We ran r2SCAN+rVV10 on SrTmInBr6 in #163 (remark: 4f levels left out) and found that its energy above the convex hull is 40 meV/atom and its crystal density is 4.32 g/cm³.